DFT results

formula	symmetry	theory	result
Rh2SrGeAs	I4mm, No. 107	r²SCAN	unit cell volume (10 atoms) 191.7 Å³
osmium disilicide	Cmce, No. 64	r²SCAN	unit cell volume 677.8 Å³; number of formula units Z 16